Computed values

crystal & space group & theory & result \\
\hline
HfIrCuSn & F-43m & DFT-r2SCAN & number of electrons in occupied 5s states per Sn atom 1.3; tin 5s band centre (filled states only, valence band top at zero) -8.99 eV; number of electrons in occupied 5p states per Sn atom 3.1; tin 5p band centre (filled states only, valence band top at zero) -4.28 eV \\
RaAu$_{2}$F$_{12}$ (radium gold fluoride) & No. 115 & r2SCAN+rVV10 & number of electrons in occupied 5d states per Au atom 7.9; gold 5d band centre (filled states only, valence band top at zero) -5.13 eV; number of electrons in occupied 2p states per F atom 5.5; fluorine 2p band centre (filled states only, valence band top at zero) -2.19 eV \\
SrCuNb$_{2}$O$_{6}$F & No. 119 & DFT-r2SCAN & number of electrons in occupied 3d states per Cu atom 9.7; copper 3d band centre (filled states only, valence band top at zero) -0.87 eV; number of electrons in occupied 4d states per Nb atom 2.6; niobium 4d band centre (filled states only, valence band top at zero) -6.10 eV; number of electrons in occupied 2p states per O atom 4.9; oxygen 2p band centre (filled states only, valence band top at zero) -4.86 eV \\
HfTaCo$_{2}$H$_{6}$ (hafnium tantalum cobalt hydride) & No. 38 & DFT-r2SCAN & number of electrons in occupied 5d states per Hf atom 3.2; occupied Hf 5d band center relative to the Fermi level -4.31 eV; number of electrons in occupied 5d states per Ta atom 4.1; occupied Ta 5d band center relative to the Fermi level -4.01 eV; number of electrons in occupied 3d states per Co atom 7.9; occupied Co 3d band center relative to the Fermi level -2.47 eV \\
Ba$_{9}$Nb$_{2}$(N$_{3}$)N$_{9}$ & No. 2 & DFT-r2SCAN & number of electrons in occupied 5p states per Ba atom 5.9; barium 5p band centre (filled states only, valence band top at zero) -12.48 eV; number of electrons in occupied 4d states per Nb atom 3.4; niobium 4d band centre (filled states only, valence band top at zero) -2.39 eV; number of electrons in occupied 2p states per N atom 4.2; nitrogen 2p band centre (filled states only, valence band top at zero) -1.86 eV \\
Y$_{3}$Fe$_{4}$Ge$_{4}$ (yttrium iron germanide) & No. 12 & DFT-r2SCAN & number of electrons in occupied 4d states per Y atom 2.2; occupied Y 4d band center relative to the Fermi level -2.67 eV; number of electrons in occupied 3d states per Fe atom 6.7; occupied Fe 3d band center relative to the Fermi level -2.74 eV; number of electrons in occupied 4s states per Ge atom 1.4; occupied Ge 4s band center relative to the Fermi level -9.14 eV \\
Zr-Ag-In compound Zr$_{2}$AgIn$_{2}$ & No. 12 & DFT-r2SCAN & number of electrons in occupied 4d states per Zr atom 3.1; occupied Zr 4d band center relative to the Fermi level -1.47 eV; number of electrons in occupied 4d states per Ag atom 9.7; occupied Ag 4d band center relative to the Fermi level -5.27 eV; number of electrons in occupied 5s states per In atom 1.1; occupied In 5s band center relative to the Fermi level -5.98 eV \\
Cd$_{3}$TeSe$_{2}$ & No. 43 & r2SCAN+rVV10 & number of electrons in occupied 4d states per Cd atom 10; cadmium 4d band centre (filled states only, valence band top at zero) -8.06 eV; number of electrons in occupied 5s states per Te atom 1.9; tellurium 5s band centre (filled states only, valence band top at zero) -10.58 eV; number of electrons in occupied 5p states per Te atom 5.1; tellurium 5p band centre (filled states only, valence band top at zero) -1.74 eV \\
PtGe$_{3}$P$_{2}$ & No. 1 & DFT-r2SCAN & number of electrons in occupied 5d states per Pt atom 8.8; platinum 5d band centre (filled states only, valence band top at zero) -4.30 eV; number of electrons in occupied 4s states per Ge atom 1.4; germanium 4s band centre (filled states only, valence band top at zero) -8.85 eV; number of electrons in occupied 4p states per Ge atom 2.6; germanium 4p band centre (filled states only, valence band top at zero) -4.08 eV \\
BaSrRhP (barium strontium rhodium phosphide) & No. 38 & r2SCAN+rVV10 & number of electrons in occupied 5p states per Ba atom 5.9; occupied Ba 5p band center relative to the Fermi level -13.97 eV; number of electrons in occupied 4d states per Rh atom 8.8; occupied Rh 4d band center relative to the Fermi level -2.13 eV; number of electrons in occupied 3p states per P atom 4.5; occupied P 3p band center relative to the Fermi level -2.98 eV \\
Ra$_{3}$SrS$_{4}$ (radium strontium sulfide) & No. 65 & r2SCAN+rVV10 & number of electrons in occupied 3p states per S atom 5.5; sulfur 3p band centre (filled states only, valence band top at zero) -0.82 eV \\
Y$_{3}$ZnC$_{3}$ (yttrium zinc carbide) & No. 51 & r2SCAN+rVV10 & number of electrons in occupied 4d states per Y atom 2.0; occupied Y 4d band center relative to the Fermi level -2.61 eV; number of electrons in occupied 3d states per Zn atom 9.9; occupied Zn 3d band center relative to the Fermi level -6.94 eV; number of electrons in occupied 2p states per C atom 3.2; occupied C 2p band center relative to the Fermi level -3.63 eV \\